compound, space group, case, functional, remark, result
Ba2Rh3 intermetallic, No. 164, -, r²SCAN+rVV10, -, Im ε_inter at ħω = 0.5 eV 45; Im ε_inter at ħω = 0.75 eV 32; Im ε_inter at ħω = 1 eV 37; Im ε_inter at ħω = 1.25 eV 30; Im ε_inter at ħω = 1.5 eV 25; Im ε_inter at ħω = 2 eV 12
pyrochlore Lu2Sn2O7, -, -, HSE06, -, theoretical smallest direct gap 4.42 eV; theoretical electronic band gap Eg with SOC included 4.40 eV; theoretical direct band gap with SOC 4.40 eV
Pd6Ge2S, P-62m, -, r²SCAN, -, ωp 3.88 eV; root-mean-square Fermi velocity 5.14 ×10⁵ m/s; resistivity–mean free path product (ρλ) 17.7 ×10⁻¹⁶ Ω m²; min. plasma freq. 3.83 eV; largest principal value of ωp 3.97 eV; product of bulk resistivity and mean free path (ρ0λ) along the optimal axis 15.9 ×10⁻¹⁶ Ω m²
vanadium sulfide VS2, No. 166, -, r²SCAN+rVV10, -, magnetic moment per atom 0.33 μB per atom
C11H6ClO3P, No. 2, -, r²SCAN+rVV10, -, number of electrons in occupied 2p states per C atom 2.7; occupied C 2p band center relative to the valence band maximum -4.78 eV; number of electrons in occupied 1s states per H atom 0.7; occupied H 1s band center relative to the valence band maximum -5.57 eV; number of electrons in occupied 3p states per P atom 1.9; occupied P 3p band center relative to the valence band maximum -4.44 eV
La6PdAu, I4/mmm, -, r²SCAN, -, Im ε_inter at ħω = 3 eV 8.8; Im ε_inter at ħω = 5 eV 5.2
orthorhombic Cu₃PSe₂S₂, "Pmn2₁, orthorhombic", "Er substituting for Cu, site at 0 0.17 0, multiplicity 2, Wyckoff letter a", r²SCAN with HSE06 band edges, further charges may be stable, photoluminescence linewidth at room temperature for recombination of a conduction-band electron with the defect in charge state +1 0.28 eV
rhombohedral BiAlO3, R3c, +6.75% shear strain between [1-100] and [11-20], GGA-PBEsol, without LO-TO splitting, top zone-centre optical mode 721 cm⁻¹
hexagonal Hf(0001)/hexagonal MoTe2(0001) junction, -, -, r²SCAN+rVV10, this method failed a lab check: work of separation, work of separation (WoS) 1.52 J/m2
InGeO3, No. 162, T = 300 K, r²SCAN, -, cubic force at classical thermal amplitudes (% of harmonic) 16; four-phonon scattering as a percentage of all scattering of heat-carrying phonons 5; percent of lattice heat conduction due to interband phonon tunneling 1
InCr2Se4, Fd-3m, -, r²SCAN, -, magnetic moment per atom 0.97 μB per atom
film of In(101) on LaAlO3(10−10), -, -, r²SCAN+rVV10, -, interfacial distance 2.21 Å